{"formula": "SnSc₂O₄", "sg": "Pnma", "xc": "r²SCAN+rVV10", "formation energy [eV per atom]": -3.1}